{"formula": "Cu2MgSiSe3S", "sg": "Cm", "case": "H_i, in the growth limit that most favours this defect", "xc": "r2SCAN with HSE06 band edges", "defect formation energy at mid-gap [eV]": 1.74}
{"formula": "Cr-Pt-Sn compound CrPt6Sn", "sg": "P4/mmm", "xc": "PET-OMat-S (machine-learned potential)", "bulk modulus B0 [GPa]": 182}
{"formula": "CrAsTe", "sg": "Pca21", "xc": "r2SCAN shifted to the HSE06 gap", "long-wavelength index of refraction": 3.95, "ε_inf": 15.6, "589 nm refractive index": 5.03, "zero-frequency electronic birefringence Δn(0)": 0.051, "birefringence Δn at 589 nm": 0.142, "photon energy at which the direct absorption coefficient reaches 1 μm⁻¹ [eV]": 1.48}
{"formula": "amorphous Si36Ge28Se36", "xc": "r2SCAN+rVV10", "remark": "a learned potential made the glass; its conductivities tend to be high", "Cahill-Pohl lower limit to the thermal conductivity at room temperature [W m⁻¹ K⁻¹]": 0.52, "Cahill–Pohl κ_min in the high-temperature limit [W m⁻¹ K⁻¹]": 0.55, "longitudinal elastic wave speed [km s⁻¹]": 3.90, "shear sound velocity [km s⁻¹]": 2.25}
{"formula": "iron nickel boride (Fe3Ni3B2)", "sg": "P21", "xc": "r²SCAN", "ΔHf [eV/atom]": -0.2}
{"formula": "Pd-Pt-Al compound PdPt2Al2", "sg": "P4/mbm", "xc": "r²SCAN", "Re εr at 633 nm wavelength": -2.2, "absorptive part ε2 of the complex permittivity for 633 nm light": 18}
{"formula": "calcium ruthenium phosphide (CaRuP)", "sg": "P4/nmm", "xc": "r²SCAN", "avg. Im ε_inter for λ from 800 to 2500 nm": 15}
{"formula": "Al(C4O4)(OH)·3H2O", "sg": "P-1", "xc": "r2SCAN+rVV10", "average Bader volume of Al [Å3]": 3.1, "average Bader volume of H [Å3]": 1.6, "average Bader volume of C [Å3]": 7.4, "average Bader volume of O [Å3]": 16.3}
{"formula": "InAsSe", "sg": "Pnma", "xc": "r2SCAN+rVV10 and r2SCAN", "average LO phonon energy [meV]": 22}
{"formula": "Zn3SeTe2", "sg": "C222", "case": "under biaxial strain of +0.75% in the (001) plane", "xc": "GGA-PBEsol", "atomic volume [Å3/atom]": 24}
{"formula": "scandium magnesium oxide (Sc6Mg2O)", "sg": "Fm-3m", "xc": "r²SCAN", "surface energy γ of the lowest-energy face in its most stable termination [J m⁻²]": 1.05, "WF of the most easily formed facet in its most stable termination [eV]": 3.77}
{"formula": "Nb-V-Mo compound Nb2V3Mo3", "sg": "Immm", "xc": "r²SCAN", "reflectance at 450 nm [%]": 58, "reflectance at 550 nm [%]": 63, "reflectance at 633 nm [%]": 63, "reflectance at 650 nm [%]": 63}
{"formula": "C15H13MnNO5", "sg": "P-1", "xc": "r2SCAN+rVV10", "elastic stiffness constant C11 [GPa]": 29.7, "elastic stiffness constant C12 [GPa]": 10.4, "elastic stiffness constant C13 [GPa]": 14.1, "elastic stiffness constant C22 [GPa]": 37.4, "elastic stiffness constant C23 [GPa]": 26.1, "elastic stiffness constant C33 [GPa]": 72.9}
{"formula": "chalcopyrite AgAlTe2", "xc": "PBEsol, with HSE06's band energies", "n-type weighted mobility μn(md*/m0)^(3/2) [cm²/(V s)]": 68, "product of the hole mobility and the 3/2 power of the relative DOS effective mass [cm²/(V s)]": 71, "ab-plane hole mobility μh for tetragonal, trigonal or hexagonal symmetry [cm²/(V s)]": 150, "electron mobility along the c axis of a tetragonal, trigonal or hexagonal crystal [cm²/(V s)]": 1300, "ambipolar mobility [cm²/(V s)]": 316}
{"formula": "cesium copper antimonide (Cs2CuSb)", "sg": "Cmcm", "xc": "r2SCAN+rVV10", "distance to the convex hull [meV atom⁻¹]": 44, "cohesive energy of the solid [eV/atom]": 2.54, "volumetric mass density [g/cm³]": 4.80, "formation energy with SOC [eV/atom]": -0.418}
{"formula": "cesium thallium antimonide (Cs2Tl2Sb)", "sg": "C2/c", "xc": "r2SCAN+rVV10", "Cs 5p electron count per atom (filled states)": 5.9, "occupied Cs 5p band centre relative to EF [eV]": -10.26, "Tl 6s electron count per atom (filled states)": 1.7, "occupied Tl 6s band centre relative to EF [eV]": -6.12, "Tl 6p electron count per atom (filled states)": 1.8, "Sb 5s electron count per atom (filled states)": 1.6}
{"formula": "Sr2SeS", "sg": "P4/mmm", "xc": "r2SCAN+rVV10", "bulk modulus B0 [GPa]": 50}
{"formula": "C6H5K2NaO7", "sg": "P-1", "case": "N_O, Wyckoff site 2i, x = 0.41, y = 0.09, z = 0.2", "xc": "DD-RSH-CAM", "(0/+1) thermodynamic transition level above the valence band edge [eV]": 3.99, "(0/+1) thermodynamic transition level below the conduction band edge [eV]": 5.31, "(-1/0) thermodynamic transition level above the valence band edge [eV]": 5.76, "(-1/0) thermodynamic transition level below the conduction band edge [eV]": 3.54}
{"formula": "InTeBr", "sg": "P21/c", "case": "holes", "xc": "r2SCAN + SOC", "thermopower S with 1e+18 carriers/cm³ at 900 K [μV K⁻¹]": 645, "thermopower S with 1e+19 carriers/cm³ at 900 K [μV K⁻¹]": 448, "thermopower S with 1e+20 carriers/cm³ at 900 K [μV K⁻¹]": 258, "thermopower S with 1e+21 carriers/cm³ at 900 K [μV K⁻¹]": 109}
{"formula": "NiB (010)/ZnGeAs2 (100) stack", "xc": "r2SCAN+rVV10", "minimum distance across the interface d_min [Å]": 2.17, "interfacial dipole energy [eV]": 0.977}
{"formula": "ZrSiO4 (110)/monoclinic Ga2O3 (100) stack", "xc": "r2SCAN+rVV10", "ideal work of separation (W_sep) [J m⁻²]": 0.670, "minimum distance across the interface d_min [Å]": 2.02, "interfacial dipole energy [eV]": -0.110}
{"formula": "Mg3B4O (0001)", "sg": "R-3m", "xc": "r²SCAN", "surface energy σ [J m⁻²]": 2.2}
{"formula": "Nb-Pd-Al compound NbPdAl", "sg": "I4mm", "case": "fixed NbPdGa cell", "xc": "r²SCAN", "D(E) averaged from about 0.2 eV below to about 0.2 eV above EF [states/eV per atom]": 0.332, "average Fermi velocity [10⁵ m/s]": 5.304, "direction-averaged Drude plasma frequency [eV]": 4.291, "free-carrier plasma energy in the ab plane [eV]": 4.557, "Drude plasma frequency for light polarized along c [eV]": 3.702, "direction-averaged ρλ [10⁻¹⁶ Ω m²]": 16.20}
{"formula": "Y6Sn2AsTe3", "sg": "C2/m", "xc": "r2SCAN+rVV10", "calculated band gap [eV]": 0.0}
{"formula": "delta-GeS2", "sg": "I41/acd", "case": "V_S, Wyckoff 16d, x = 0, y = 0.25, z = 0.01, optimal growth conditions for forming this defect", "xc": "r2SCAN+rVV10 with HSE06 band edges", "remark": "further charges may be stable", "defect formation energy at mid-gap [eV]": 0.93}
{"formula": "Po2Se", "sg": "P63mc", "xc": "r2SCAN+rVV10", "distance to the convex hull [meV atom⁻¹]": 0.0, "cohesive energy of the solid [eV/atom]": 2.58, "volumetric mass density [g/cm³]": 8.39, "formation energy with SOC [eV/atom]": 0.032}
{"formula": "BeCN2", "sg": "I-42d", "case": "Fe_Be", "xc": "r2SCAN with HSE06 band edges", "(0/+1) thermodynamic transition level above the valence band edge [eV]": 1.73, "(0/+1) thermodynamic transition level below the conduction band edge [eV]": 4.08, "(-1/0) thermodynamic transition level above the valence band edge [eV]": 4.01, "(-1/0) thermodynamic transition level below the conduction band edge [eV]": 1.80, "(-2/-1) thermodynamic transition level above the valence band edge [eV]": 4.83, "(-2/-1) thermodynamic transition level below the conduction band edge [eV]": 0.98}
{"formula": "cesium cerium cobalt chloride (CsCeCo2Cl8)", "sg": "R-3", "xc": "r2SCAN+U+rVV10 shifted to the HSE06 gap", "long-wavelength index of refraction": 1.66, "ε_inf": 2.75, "589 nm refractive index": 1.68, "zero-frequency electronic birefringence Δn(0)": 0.020, "birefringence Δn at 589 nm": 0.022, "νd": 58}
{"formula": "CaIn2P2 (0001)/TiS3 (001) stack", "xc": "r2SCAN+rVV10 with HSE06 band edges", "valence band discontinuity ΔEv (positive if higher in CaIn2P2) [eV]": 0.0723, "conduction band discontinuity ΔEc (positive if higher in CaIn2P2) [eV]": 0.127}
{"formula": "CaMoON2", "sg": "P1", "xc": "r2SCAN shifted to the HSE06 gap", "n (λ = 589 nm, E at 39° to b)": 3.15, "index of refraction at 589 nm for light polarized 26° from the c-axis": 3.37, "refractive index n at 7° from [100] (λ = 589 nm)": 3.74}
{"formula": "HfSiC2", "sg": "P63mc", "xc": "GGA-PBEsol", "lowest optical phonon frequency at Γ (imaginary shown as negative) [cm-1]": 44.73}
{"formula": "amorphous Al76Hf17Si7 oxynitride with 8% N", "xc": "r2SCAN+rVV10", "remark": "a learned potential made the glass; this method failed its lab check; its conductivities tend to be low", "diffuson thermal conductivity (Allen-Feldman) at room temperature [W m⁻¹ K⁻¹]": 1.12, "Dth at room temperature [mm²/s]": 0.452}